DFT results

C14H10N4O3 (P-1) | r²SCAN+rVV10 | formation enthalpy: -0.07 eV/atom
Ca₅GaBr₅ (#12) | r²SCAN+rVV10 | calculated lowest direct bandgap: 0.80 eV
BaV₂F₁₂ (#5) | r²SCAN+rVV10 | calculated lowest direct bandgap: 3.49 eV
CsSmSiS₄ (#19) | r²SCAN+rVV10 (remark: 4f levels left out) | distance to the convex hull: 0.0 meV atom⁻¹ | calculated density: 3.87 g/cc [observed: CsSmSiS4 (orthorhombic): density 3.814 g/cm³ (single crystal, X-ray density)]
Ru₆Al₅P (#12), Ga(Al) (site 2 of 3), 1/10 substitution | MS-PBEl | DOS within ~0.4 eV of E_F: 0.565 states/eV per atom
2-MnP₄ | r²SCAN + spin-orbit coupling (remark: The undoped crystal's own electrons and holes change the coefficient by 10 μV/K or more up to 10¹⁸ per cm³ at 600 K and up to 10²⁰ at 900 K, and the second set's often at heavier doping and lower temperature too. Those values, of which some even have their sign reversed, hang on the gap, and on giving electrons and holes the same relaxation time. r2SCAN usually makes a gap too narrow. HSE06 gives these bands a gap of 1.52 eV) | thermopower S (undoped, T = 300 K): -132 μV/K | thermopower S (undoped, T = 600 K): -97 μV/K | thermopower S (undoped, T = 900 K): -42 μV/K
C₆H₆O₇ (#19) | rVV10 (remark: doubtful) | electron band mass: 6.18 m₀
Sr₃Ga₂N₄ (#52) | r2SCAN meta-GGA | 1D u_rms(Sr) at 0 K: 0.042 Å | 1D u_rms(Ga) at 0 K: 0.038 Å | 1D u_rms(N) at 0 K: 0.060 Å
Ti₄GeAsN₂ (#187) | r2SCAN meta-GGA | mean atoms-in-molecules (AIM) charge on Ti: 1.53 e | mean atoms-in-molecules (AIM) charge on Ge: -1.10 e | mean atoms-in-molecules (AIM) charge on As: -1.22 e | mean atoms-in-molecules (AIM) charge on N: -1.91 e
In₆GaP₆Sb (#8), Ga(In)[0] (site 2 of 6), 42-atom simulation cell, with respect to the elemental phases | PET-OMAD-S (machine-learned potential) | E_form: -0.25 eV
Ba₂Lu₂O₅ (#46), at 300 kelvin | r2SCAN meta-GGA | phonon frequency at which cumulative κ_lat reaches 50% of the total: 37 cm^-1 | phonon frequency at which cumulative κ_lat reaches 90% of the total: 142 cm^-1
Sr2CuNiCoFeN4 (Pccm) | r2SCAN meta-GGA | magnetization M: 0.00 μB/atom